Computed values

thallium(I) tetrachlorogallate (TlGaCl4) (Pnma, orthorhombic) / r2SCAN+rVV10 / E_above_hull: 0.0 meV/atom / cohesive energy of the solid: 3.18 eV atom⁻¹ / density: 4.05 g/cc / formation energy per atom including spin-orbit coupling: -1.373 eV atom⁻¹
intermetallic NbCrMn (Imma, orthorhombic) / r²SCAN / E_above_hull: 92 meV/atom / cohesive energy of the solid: 4.31 eV atom⁻¹ / density: 7.94 g/cc